{"compound": "Mo6AlSn", "space_group": "Pm-3", "method": "PBEsol", "mean linear thermal expansion coefficient at 300 K [10⁻⁶/K]": 6.087, "mean Grüneisen parameter at 300 K": 1.758, "heat capacity at constant pressure at 300 K [J/(mol K)]": 187.44, "entropy at 298.15 K [J/(mol K)]": 222.80}